TaAg$_3$S$_4$ in P-43m was studied in derived from AMSET without the carriers' screening of phonons (r2SCAN's bands fitted to HSE06's, with spin-orbit coupling), and from the phonons' Boltzmann equation (r2SCAN), where its peak n-type ZT at 600 K with the lattice thermal conductivity scaled from 300 K equals 0.3255.